formula, space group, functional, result, experiment
Hf(CN₂)₂, #60, r2SCAN+rVV10, density 4.10 g/cm³; energy relative to competing phases 46 meV per atom; cohesive energy Ec 6.54 eV per atom, -
ScHfV₂O₆, #1, r2SCAN+U, θCW 12 K, -
NiTa₃S₆, #182, r2SCAN meta-GGA, calculated band-gap energy 0.0 eV, "band gap 0 eV (metallic, no gap)"
ThTc₂O₆, #62, r2SCAN meta-GGA, density 7.77 g/cm³; energy relative to competing phases 51 meV per atom; cohesive energy Ec 6.40 eV per atom, -